{"formula": "AlVSe2S2", "sg": "Pm", "xc": "PBE+D3(BJ)", "unit cell volume (6 atoms) [Å³]": 114.1}